Computed values

Compound & Symmetry & Case & Functional & Remark & Result \\
\hline
Na2ScPaS4 & P2/m & - & r2SCAN & - & unscreened plasma frequency 1.15 eV; rms band velocity at the Fermi level 1.70 ×10⁵ m/s; ρ$_{0λ}$ product 64.3 ×10⁻¹⁶ Ω m²; ω$_p$,min 0.17 eV; largest principal plasma frequency 1.58 eV; product of resistivity and electron mean free path along the most favourable axis 36.8 ×10⁻¹⁶ Ω m² \\
C$_{16}$H$_{10}$AgClN$_4$O$_6$ & P$\bar{1}$, #2 & - & r²SCAN+rVV10 & - & shear modulus μ 6.3 GPa; E-modulus 17.1 GPa; Poisson's ratio (μ) 0.36; density 2.00 g/cc; bulk modulus (K) 16.2 GPa; A$_U$ 7.5 \\
Tl2SeCl6 & Fm-3m & - & r²SCAN+rVV10 & - & Tl 6s electron count per atom (filled states) 2.0; mean energy of the filled thallium 6s states measured from the valence band edge -2.82 eV; Tl 6p electron count per atom (filled states) 0.7; Se 4p electron count per atom (filled states) 3.0; Cl 3p electron count per atom (filled states) 5.3; mean energy of the filled chlorine 3p states measured from the valence band edge -1.78 eV \\
KHgSb & P6$_3$/mmc, #194 & n-type conduction & r²SCAN with spin–orbit coupling & The undoped crystal's own electrons and holes change the coefficient by 10 μV/K or more up to 10¹⁸ per cm³ at 300 K, up to 10¹⁹ at 600 K and up to 10¹⁹ at 900 K, and the second set's often at heavier doping and lower temperature too. Those values hang on the gap, and on giving electrons and holes the same relaxation time. r2SCAN usually makes a gap too narrow. HSE06 gives these bands a gap of 0.29 eV & S at carrier concentration 1e+18 cm⁻³ and T = 900 K -105 uV/K; S at carrier concentration 1e+19 cm⁻³ and T = 900 K -128 uV/K; S at carrier concentration 1e+20 cm⁻³ and T = 900 K -115 uV/K \\
Ag4Pt4Bi & I4/mmm & - & HSE12s & - & density of states within about 0.2 eV of the Fermi energy 0.335 states/eV per atom \\
BaZnAl$_3$ & I$\bar{4}$m2, #119 & - & MACE-MPA-0 (machine-learned potential) & - & single-crystal elastic constant C44 30.04 GPa; polycrystalline Poisson's ratio ν (Hill average) 0.266; longitudinal sound speed in the polycrystalline material 4.615 km/s; polycrystalline shear wave velocity 2.604 km/s; Debye temperature Θ$_D$ from the average sound velocity 301.4 K \\
Cs$_4$CaMg$_3$F$_{12}$ & R$\bar{3}$m, #166 & - & r2SCAN & - & largest phonon frequency in the Brillouin zone 550 cm^-1; maximum longitudinal phonon frequency at the Gamma point 550 cm^-1; average phonon frequency 230 cm^-1; Debye temperature θ$_D$ from the average phonon frequency 442 K; width of the largest phonon bandgap 14 cm^-1; zero-point vibrational energy 42.8 meV per atom \\
ScIn$_2$CrO$_6$ & R3, #146 & - & r²SCAN+U and HSE06 & signs depend on the cell's orientation & piezoelectric modulus d$_{11}$ 0.3 pC/N; piezoelectric modulus d$_{14}$ 0.9 pC/N; piezoelectric modulus d$_{15}$ -0.9 pC/N; piezoelectric modulus d$_{22}$ 0.3 pC/N; piezoelectric modulus d$_{31}$ 1.4 pC/N; piezoelectric modulus d$_{33}$ -5.8 pC/N \\